Formula  Symmetry  Theory  Result
Sc<sub>4</sub>NiGe<sub>8</sub>  Pmm2  r2SCAN meta-GGA  energy above hull 36 meV/atom; cohesive energy 4.56 eV/atom; states at Fermi level 0.28 per eV per atom; unenhanced Sommerfeld coefficient 8.6 mJ/(mol K²); density 5.89 g/cm³
Ba<sub>2</sub>Pd<sub>4</sub>SnBi<sub>3</sub>  P-4m2  r2SCAN+rVV10  energy above hull 29 meV/atom; cohesive energy 4.05 eV/atom; states at Fermi level 0.53 per eV per atom; unenhanced Sommerfeld coefficient 12.4 mJ/(mol K²); density 9.41 g/cm³; formation energy with spin-orbit coupling -0.682 eV/atom
Ta4Au2CN  P-3m1  r2SCAN meta-GGA  energy above hull 103 meV/atom; cohesive energy 6.94 eV/atom; states at Fermi level 0.43 per eV per atom; unenhanced Sommerfeld coefficient 8.08 mJ/(mol K²); density 16.23 g/cm³; formation energy with spin-orbit coupling -0.564 eV/atom
ordered Ga<sub>0.5</sub>Al<sub>0.5</sub>  I4<sub>1</sub>/amd  r2SCAN meta-GGA  energy above hull 95 meV/atom; cohesive energy 3.12 eV/atom; states at Fermi level 0.37 per eV per atom; unenhanced Sommerfeld coefficient 0.86 mJ/(mol K²); density 4.85 g/cm³
FePd<sub>5</sub>Cu<sub>2</sub>  Fmm2  r2SCAN meta-GGA  energy above hull 66 meV/atom; cohesive energy 4.21 eV/atom; states at Fermi level 0.55 per eV per atom; unenhanced Sommerfeld coefficient 10.32 mJ/(mol K²); density 10.66 g/cm³
ZrPtCuIn  F-43m  r2SCAN meta-GGA  energy above hull 35 meV/atom; cohesive energy 5.08 eV/atom; states at Fermi level 0.34 per eV per atom; unenhanced Sommerfeld coefficient 3.24 mJ/(mol K²); density 11.19 g/cm³; formation energy with spin-orbit coupling -0.656 eV/atom
K<sub>2</sub>Np<sub>2</sub>PuSe<sub>6</sub>  C2/m  r2SCAN+rVV10  energy above hull 17 meV/atom; cohesive energy 4.63 eV/atom; states at Fermi level 0.25 per eV per atom; unenhanced Sommerfeld coefficient 6.5 mJ/(mol K²); density 5.99 g/cm³; formation energy with spin-orbit coupling -1.733 eV/atom
Fe<sub>2</sub>Rh<sub>3</sub>  C2/m  r2SCAN meta-GGA  energy above hull 120 meV/atom; cohesive energy 5.20 eV/atom; states at Fermi level 0.96 per eV per atom; unenhanced Sommerfeld coefficient 11.30 mJ/(mol K²); density 10.46 g/cm³